Calculated properties

Within DFT-HSE06, Sr2CrMoO6 (strontium chromium molybdenum oxide) (Fm-3m) is found to have a net moment per formula unit of 0.00 μB.
Within DFT-r2SCAN, LaRuMnSi2 (lanthanum ruthenium manganese silicide) (I-4m2) is found to have a total magnetic moment of 2.68 μB per formula unit.